Simulation summary

LiMnAlO$_{4}$ (Imma)
functional: r2SCAN+U shifted to the HSE06 gap
refractive index at long wavelengths: 2.06
electronic permittivity: 4.26
refractive index at 589 nm: 2.14
birefringence at long wavelengths: 0.167
birefringence at 589 nm: 0.193
Abbe number: 19

V2ZnSn2 (P4/nmm)
functional: r2SCAN
net magnetic moment: 0.0 μB per atom

LiMgAlH6 (P321)
functional: HSE06
computed least direct gap: 4.76 eV
computed band gap with spin-orbit coupling: 4.54 eV

BaVOF$_{4}$ (Fdd2)
functional: r2SCAN+U
distance to the next valence band of its spin: 0.00 eV
distance to the valence top of the other spin: 2.56 eV

Ta$_{6}$Nb$_{5}$Al (Immm)
functional: r2SCAN
unscreened plasma energy of free electrons: 3.26 eV
least unscreened plasma energy over polarisations: 2.75 eV
lowest plasmon: 21.11 eV
plasmonic quality −ε1/ε2 at 633 nm: 0.61
sunlight absorbed by an opaque piece: 32 %
daylight through a 10 nm film: 28 %

BaMg$_{2}$GaO$_{4}$F (I4/mcm)
functional: SevenNet-l3i5+D3(BJ) (machine-learned potential)
volume: 12 Å³ per atom

CoPt$_{3}$GeSi$_{3}$ (Pm)
functional: PBEsol
density of states within about 0.2 eV of the Fermi level: 0.281 states/eV per atom

V$_{2}$Pd$_{2}$C (R$\bar{3}$m), B$_{i}^{0}$ defect, 35-atom supercell, referenced to the pure elements
functional: PET-OMAD-S (machine-learned potential)
formation energy: -0.1 eV

Ir$_{3}$PtCu$_{2}$B$_{3}$ (Amm2)
functional: r2SCAN
interband ε2 (0.5 eV): 38
interband ε2 (0.75 eV): 29
interband ε2 (1 eV): 25
interband ε2 (1.25 eV): 25
interband ε2 (1.5 eV): 26
interband ε2 (2 eV): 21

Ba3BPS7 (Pnma)
functional: r2SCAN+rVV10
formation energy: -1.6 eV per atom

ordered Si$_{0.5}$Ge$_{0.25}$Sn$_{0.25}$ (P3m1)
functional: r2SCAN
volume: 24 Å³ per atom

Ti3Pt4Sb4 (I-42m)
functional: r2SCAN
electron density of states mass: 0.97 m_e
effective density of conduction states at 300 K: 2.4e+19 per cm³
distance to the next conduction band: 0.18 eV
hole mass: 0.81 m_e
hole density of states mass: 2.3 m_e
effective density of valence states at 300 K: 9e+19 per cm³